First-principles data

* La5GaAl2 (space group I4/mcm, tetragonal), neutral point defect V_{Ga}, 32-atom cell: DFT-r2SCAN average outward breathing displacement of the defect's nearest neighbours -0.084 angstrom, maximum change in position of a host atom 0.839 angstrom
* Zr3InB (space group Pm-3m, cubic), neutral point defect V_{B}, 35-atom cell: DFT-r2SCAN average outward breathing displacement of the defect's nearest neighbours -0.037 angstrom, maximum change in position of a host atom 0.040 angstrom
* Ta2W2MoRu5 (space group P2/m), neutral Mo-on-Ru antisite (next to 6 Ru, 4 Ta and 4 W), 30-atom cell: DFT-r2SCAN average outward breathing displacement of the defect's nearest neighbours 0.001 angstrom, maximum change in position of a host atom 0.041 angstrom
* CrAlF6 (space group R-3), neutral Al vacancy, 32-atom cell: DFT-r2SCAN average outward breathing displacement of the defect's nearest neighbours 0.199 angstrom, maximum change in position of a host atom 0.201 angstrom
* Hf2CoNiSi2 (space group R3m, rhombohedral), neutral point defect V_{Co}, 24-atom cell: DFT-r2SCAN average outward breathing displacement of the defect's nearest neighbours -0.037 angstrom, maximum change in position of a host atom 0.221 angstrom
* CsKZnSn (space group Ama2, orthorhombic), neutral point defect V_{Zn}, 32-atom cell: DFT-r2SCAN average outward breathing displacement of the defect's nearest neighbours -0.978 angstrom, maximum change in position of a host atom 1.028 angstrom